DFT results

As1 Cd2 P3 Si2 (No. 5), 300 K by r²SCAN => frequency at 50% cumulative lattice thermal conductivity 33 1/cm, frequency at 90% cumulative lattice thermal conductivity 78 1/cm